{"formula": "LiMgBN2", "sg": "I-4m2", "xc": "r²SCAN", "volume of the conventional unit cell [Å³]": 125.7, "number of atoms in the cell": 10}
{"formula": "Al2PAs", "sg": "R-3m", "xc": "MACE-MPA-0 (machine-learned potential)", "volume of the conventional unit cell (hexagonal axes, 12 atoms) [Å³]": 206.5}
{"formula": "Ga3AlAsSb3", "sg": "Cm", "xc": "PET-OMAD-S+D3(BJ) (machine-learned potential)", "volume of the conventional unit cell [Å³]": 418.9, "number of formula units Z": 2}
{"formula": "In2Ga3P3As2", "sg": "R3m", "xc": "MACE-MPA-0+D3(BJ) (machine-learned potential)", "volume of the conventional unit cell (hexagonal axes) [Å³]": 705.2, "number of formula units Z": 3}
{"formula": "Sc5AsSe4", "sg": "Immm", "xc": "PBEsol", "volume of the conventional unit cell [Å³]": 393.4, "number of formula units Z": 2}
{"formula": "Sc2Cu2Ag", "sg": "I4/mmm", "xc": "r²SCAN", "volume of the conventional unit cell [Å³]": 169.0, "number of atoms in the cell": 10}
{"formula": "SiSn", "sg": "Pmma", "xc": "PBEsol", "volume of the conventional unit cell (4 atoms) [Å³]": 106.7, "volume per atom [Å³]": 26.68}
{"formula": "Co2Au10InSn3", "sg": "Cm", "xc": "PBEsol", "volume of the conventional unit cell [Å³]": 561.3, "number of formula units Z": 2}